Calculated properties

With r2SCAN meta-GGA, we obtain for orthorhombic TlSmMo₂O₈ (Pbcn, No. 60) a unit cell volume (Z = 4) of 784.8 Å³. Calculations on rhombohedral GaInAsBi (R3m, No. 160) with DFT (PBE) yield a volume of the unit cell (hexagonal axes) of 377.8 Å³, a number of formula units Z of 3 and a volume per atom of 31.48 Å³. With PET-MAD-S 1.6 (machine-learned potential), we obtain for orthorhombic Ba₂MgInSi₂ (Pmm2, No. 25) a unit-cell volume of 183.3 Å³ and a number of formula units Z of 1. With MACE-MPA-0 (machine-learned potential), we obtain for orthorhombic Y₂Sc₂InN₅ (Immm, No. 71) a volume of the unit cell (20 atoms) of 263.6 Å³ and a volume per atom of 13.18 Å³. With DFT (PBEsol), we obtain for FeRhCoGa (F-43m) a volume of the conventional unit cell of 196.9 Å³ and a number of formula units Z of 4. With r2SCAN meta-GGA, we obtain for CaY4 (I4/m) a unit cell volume (Z = 2) of 346.3 Å³ and a volume per atom of 34.63 Å³. With EAM (force field), we obtain for tetragonal FeCu₄Pd₄ (I4/mmm, No. 139) a cell volume V (18 atoms) of 239.4 Å³. Calculations on rhombohedral PbTiO₃ (R3m, No. 160) with r2SCANh yield a unit cell volume (hexagonal axes, 15 atoms) of 186.8 Å³ and a volume per atom of 12.45 Å³. With DFT (PBE), we obtain for orthorhombic W₂TeO₉ (Cmmm, No. 65) a unit-cell volume (24 atoms) of 363.2 Å³. Calculations on hexagonal SnGe₂ (P6/mmm, No. 191) with DFT (PBE) yield a unit cell volume of 66.41 Å³ and a number of formula units Z of 1. Calculations on monoclinic Zr₂Fe₇ (C2/m, No. 12) with r2SCAN meta-GGA yield a volume of the unit cell of 252.2 Å³ and a number of formula units Z of 2. With optB86b-vdW, we obtain for tetragonal LaCoSn₅ (P4/mmm, No. 123) a volume of the unit cell of 167.1 Å³ and a number of atoms in the cell of 7. With mBEEF, we obtain for monoclinic KIBr (C2/m, No. 12) a unit cell volume (12 atoms) of 542.3 Å³. With DFT (PBEsol), we obtain for monoclinic AlGa₃NPAs₂ (Cm, No. 8) a unit cell volume (Z = 2) of 297.5 Å³. With r2SCAN+rVV10, we obtain for tetragonal FeIn₈Ga₇Sb₁₆ (I4̄2m, No. 121) a unit-cell volume (Z = 2) of 2008 Å³. Calculations on rhombohedral RuNiCu₂ (R3m, No. 160) with DFT (PBEsol) yield a volume of the conventional unit cell (hexagonal axes, 12 atoms) of 141.3 Å³. With DFT (PBEsol), we obtain for cubic LiLuRhSb (F4̄3m, No. 216) a unit cell volume (16 atoms) of 272.5 Å³. Calculations on W4S7Se (Pm) with PET-MAD-S 1.6+D3(BJ) (machine-learned potential) yield a volume of the conventional unit cell of 219.7 Å³ and a number of atoms in the cell of 12. Calculations on trigonal W₂SSe₃ (P3̄m1, No. 164) with rVV10 yield a volume of the conventional unit cell of 247.8 Å³ and a number of formula units Z of 2. With r2SCAN meta-GGA, we obtain for TaB (Cmcm) a cell volume V (Z = 4) of 89.84 Å³ and a volume per atom of 11.23 Å³. With rMS-RPBEl, we obtain for rhombohedral Ga₅N₄P (R3m, No. 160) a cell volume V (hexagonal axes, Z = 3) of 395.4 Å³. Calculations on TaNb3C2Sb2 (P3m1) with r2SCAN+SOC yield a unit cell volume (8 atoms) of 127.3 Å³. Calculations on YZrOs4 (P-3m1) with DFT (PBE) yield a unit cell volume (12 atoms) of 210.2 Å³. With r2SCAN+rVV10, we obtain for tetragonal In₂SbAs (P4̄m2, No. 115) a unit-cell volume of 125.8 Å³ and a number of formula units Z of 1. With DFT (PBE), we obtain for orthorhombic AgBiO₂ (Pmc2₁, No. 26) a conventional cell volume of 134.5 Å³ and a number of atoms in the cell of 8. Calculations on TiV3C4 (Pm-3m) with r2SCAN meta-GGA yield a volume of the unit cell (Z = 1) of 73.44 Å³. With r2SCAN meta-GGA, we obtain for hexagonal WN (P6₃mc, No. 186) a volume of the conventional unit cell (Z = 2) of 47.03 Å³. Calculations on RbKIn2Sb2H2 (Pm) with HSE06 hybrid DFT yield a unit-cell volume of 241.4 Å³, a number of formula units Z of 1 and a volume per atom of 30.17 Å³. Calculations on tetragonal BaTa₇O₉ (P4/mmm, No. 123) with OFR2 yield a conventional cell volume (17 atoms) of 216.3 Å³. Calculations on monoclinic ordered Mn₈Si₀.₅Ge₀.₅ (C2/m, No. 12) with SevenNet-l3i5 (machine-learned potential) yield a unit cell volume (36 atoms) of 397.7 Å³ and a volume per atom of 11.05 Å³. Calculations on orthorhombic GePb₅C₂ (Pmm2, No. 25) with DFT-LDA yield a cell volume (Z = 1) of 197.4 Å³. Calculations on trigonal NiIrSb₂ (P3̄m1, No. 164) with optB86b-vdW yield a cell volume of 74.32 Å³ and a number of formula units Z of 1.